Formula, Symmetry, Theory, Convex hull distance ΔE_hull [meV per atom], Energy of cohesion [eV atom⁻¹], Density ρ [g/cc], Energy of formation including the spin-orbit interaction [eV atom⁻¹]
BaPoTeO6, P312, DFT-r2SCAN, 26, 4.25, 6.10, -1.551